Compound, Symmetry, Functional, Remark, Result
CaP15, P-1, r2SCAN+rVV10, -, elastic stiffness C44 18.5 GPa; elastic stiffness C55 17.4 GPa; elastic stiffness C66 35.2 GPa; elastic stiffness C14 -1.7 GPa; elastic stiffness C15 -4.1 GPa; elastic stiffness C16 11.2 GPa
monoclinic InGaS2, C2/c, r2SCAN+rVV10, -, elastic stiffness C44 15.8 GPa; elastic stiffness C55 25.4 GPa; elastic stiffness C66 5.7 GPa; elastic stiffness C15 -6.8 GPa; elastic stiffness C25 -5.2 GPa; elastic stiffness C35 -14.2 GPa
orthorhombic diuranium oxide phosphate, Cmce, r2SCAN+U, -, elastic stiffness C11 202 GPa; elastic stiffness C12 65.9 GPa; elastic stiffness C13 77.1 GPa; elastic stiffness C22 231 GPa; elastic stiffness C23 138 GPa; elastic stiffness C33 219 GPa
C8H10CdClN5O2S2, P21, r2SCAN+rVV10, -, elastic stiffness C46 -4.0 GPa
monoclinic SrCa3V4O12, Pm, r2SCAN+U, -, elastic stiffness C44 93.0 GPa; elastic stiffness C55 116 GPa; elastic stiffness C66 110 GPa; elastic stiffness C15 0.4 GPa; elastic stiffness C25 -0.2 GPa; elastic stiffness C35 1.2 GPa
NH4La(C2O4)2, P21/c, r2SCAN+rVV10, -, elastic stiffness C11 35.4 GPa; elastic stiffness C12 23.8 GPa; elastic stiffness C13 31.4 GPa; elastic stiffness C22 55.9 GPa; elastic stiffness C23 49.3 GPa; elastic stiffness C33 85.7 GPa
hexagonal Ba3FeN3, P6_3/m, r2SCAN, -, elastic stiffness C11 56.0 GPa; elastic stiffness C12 11.4 GPa; elastic stiffness C13 35.9 GPa; elastic stiffness C33 100 GPa; elastic stiffness C44 20.6 GPa
trigonal Nb6C5, P3_112, r2SCAN, -, elastic stiffness C11 458 GPa; elastic stiffness C12 129 GPa; elastic stiffness C13 151 GPa; elastic stiffness C33 466 GPa; elastic stiffness C44 188 GPa; elastic stiffness C15 23.6 GPa
C12H8MoN2O4Zn, P21/m, r2SCAN+rVV10, elastically unstable, elastic stiffness C46 3.5 GPa
Na2B2Se7, C2/c, r2SCAN, -, elastic stiffness C11 47.8 GPa; elastic stiffness C12 11.4 GPa; elastic stiffness C13 19.4 GPa; elastic stiffness C22 30.5 GPa; elastic stiffness C23 11.2 GPa; elastic stiffness C33 39.4 GPa
monoclinic CuAsP, P2_1/c, r2SCAN, -, elastic stiffness C44 70.2 GPa; elastic stiffness C55 61.3 GPa; elastic stiffness C66 51.7 GPa; elastic stiffness C15 6.8 GPa; elastic stiffness C25 -6.4 GPa; elastic stiffness C35 -13.6 GPa
hexagonal Y3CuSiSe7, P6_3, r2SCAN, -, elastic stiffness C11 111 GPa; elastic stiffness C12 38.0 GPa; elastic stiffness C13 46.6 GPa; elastic stiffness C33 66.4 GPa; elastic stiffness C44 32.4 GPa